{"formula": "UCuP2", "sg": "I4/mmm, #139", "xc": "DFT-LDA", "conventional cell volume (Z = 4) [Å³]": 246.8}
{"formula": "CsNa2Au3S3", "sg": "Pmma", "xc": "r2SCAN+rVV10", "conventional cell volume (Z = 2) [Å³]": 468.0}